Formula, Space group, Theory, Estimated depth of the Ce³⁺ 5d level below the conduction band edge [eV]
tetragonal Ba3Y2F12 (barium yttrium fluoride), P4/mbm, "PBEsol, at the ground state's structure", 1.03
BaGa2B2O7, Cmcm, "r²SCAN+U, at the ground state's structure", 0.54
Gd4O4(BO3)Cl, P21/c, "PBEsol, at the ground state's structure", 0.77